Calculated properties

## MnPt8 (I4/mmm)
r²SCAN results
volume scaling exponent of the magnetic moment: 0.83
bulk modulus −V(∂P/∂V): 250 GPa

## Ce1 Rh1 Sb1 (F-43m)
r²SCAN results
electron effective mass m*: 17.00 m₀

## Al1 As3 Ga2 In3 Sb3 (P31m)
r²SCAN results
bulk modulus K: 56 GPa

## F1 Sb1 Sr1 Zn1 (P4/nmm)
r2SCAN+rVV10 results
net spin moment: 0.00 μB per atom

## Cu3 Ni2 Zn1 (P6/mmm), with the lattice vectors of MgNi2Cu3
HSE12s results
spin polarization near E_F: -2.25 %
maximum site-projected spin moment: 0.977 μB

## AgInTe2(001)/Ag2SiS3(001) stack
r2SCAN+rVV10 results
work of separation: 0.373 J m-2
shortest film–substrate distance: 2.55 Å
interface dipole barrier: 0.358 eV

## cubic BAs (F-43m)
HSE06 with spin–orbit coupling results
thermopower of the undoped material at 900 K assuming DOS-proportional scattering: 318 μV/K

## Al1 O7 P2 Tl1 (P21/c)
r²SCAN results
closest P–O contact distance: 1.49 Å
closest Al–O contact distance: 1.86 Å
closest Tl–O contact distance: 2.81 Å

## Br1 In3 Te4 (Cc)
HSE results
theoretical energy band gap: 1.63 eV

## Ge3 La5 (P63/mcm)
r²SCAN results
remark: the magnetic order is undecided
largest local moment: 0.15 μB
volume magnetization μ_0M: 0.07 T
Fermi-level spin polarization magnitude: 27 %

## Zr2TiN3 (Immm)
r²SCAN results
⟨V_Bader⟩(Zr): 11.0 Å³
⟨V_Bader⟩(Ti): 8.6 Å³
⟨V_Bader⟩(N): 12.3 Å³

## erniggliite (Tl2SnAs2S6), (10-11) slab, outermost layer S, subsurface Tl, from the bulk band edges
r2SCAN+rVV10 results
surface electron affinity (EA): 4.62 eV

## NdOCl (neodymium oxychloride) (P4/nmm), S at the Cl position (S_Cl)
r2SCAN with HSE06 band edges results
remark: further charges may be stable
luminescence band width at 300 K for capture of an electron by the defect with charge 0: 0.57 eV

## Au1 In3 Ir2 Y3 (P-62m)
r²SCAN results
interband ε_2 at 3 eV: 14
interband ε_2 at 5 eV: 6.8

## Mg3 Ti1 Zn8 (P3m1), Sn at the Mg position (Sn_Mg) (next to 4 Mg and 12 Zn), site fraction 1/9
r²SCAN results
unit-cell parameter a: 5.109 Å
c lattice constant: 8.381 Å
average distance from the impurity site to the 16 nearest atoms: 3.087 Å
ΔV_atom/V_atom: 1.076 %

## Mo (Pm-3n)
r²SCAN results
calculated density: 10.03 g/cm^3
mean distance to the closest neighbouring atom: 2.588 Å
unit-cell parameter a: 5.028 Å
average distance from the Mo site to the atoms in its nearest-neighbour shell: 2.897 Å
experimental value: Mo (bcc, Im-3m): density 10.2 g/cm³ (298 K)